Computed values

Compound	Space group	System	Theory	Heat of formation [eV per atom]
Ta4In9F24	P-3	treated as non-magnetic	r2SCAN+rVV10	-2.66
PbPdPtO6	R3	-	r2SCAN+rVV10	-0.68